1. HfWO4 (I41md): mBEEF formation energy -2.72 eV per atom
2. Fm-3m MgSe(100) on C2/c ZrMo2O8(001): r2SCAN+rVV10 with HSE06 band edges valence offset (film less substrate) 3.18 eV, conduction offset (film less substrate) 1.38 eV
3. KNbO$_3$ (#99), uniaxially strained by -3% along [001]: HSE06 (remark: doubtful: two programs disagree under PBEsol) mean distance to the nearest neighbour 2.086 Å, shortest distance from O to its first shell of neighbours 1.838 Å
4. Cs$_4$GaCl$_5$ (#79): r2SCAN+rVV10 energy above hull 106 meV/atom, cohesive energy 3.26 eV/atom, density 3.41 g/cm³
5. BaCd$_2$P$_2$ (#164): HSEsol net magnetic moment 0.00 μB per atom
6. monoclinic VScLa₂S₆ (No. 14): r2SCAN effective density of valence states at 300 K 3.8e+19 per cm³, distance to the next valence band of its spin 0.13 eV, distance to the valence top of the other spin 0.54 eV
7. TiPd$_2$Zn$_2$In (#164): r2SCAN mean Bader basin volume (Ti) 10.9 Å³, mean Bader basin volume (Pd) 19.6 Å³, mean Bader basin volume (Zn) 13.4 Å³, mean Bader basin volume (In) 18.1 Å³
8. GaCr(BO$_3$)$_2$ (#148): r2SCAN+U rms displacement at 298 K (Ga, c) 0.059 Å, rms displacement at 298 K (Ga, perpendicular to c) 0.055 Å, rms displacement at 298 K (Cr, c) 0.054 Å, rms displacement at 298 K (Cr, perpendicular to c) 0.050 Å, rms displacement at 298 K (B, c) 0.069 Å, rms displacement at 298 K (B, perpendicular to c) 0.057 Å